Computed values

Task: estimate the MACE-MPA-0 (machine-learned potential) result for LaCuSb in #109.
Answer: ΔH<sub>f</sub> -0.80 eV atom⁻¹